Q: What does r²SCAN+rVV10 give for La2C2Cl (C2/m)?
A: The net magnetic moment is 0.00 μB per formula unit.

Q: What does PBE give for NaHgSb (P63/mmc)?
A: The net magnetic moment is 0.00 μB per formula unit.